Simulation summary

* BaCdSb2 (space group I4/mmm, tetragonal): r2SCAN+rVV10 unit-cell volume (16 atoms) 509.0 Å³, volume per atom 31.81 Å³
* Na2FeOsO6 (space group P21/c): r2SCAN unit cell volume (Z = 2) 215.8 Å³, volume per atom 10.79 Å³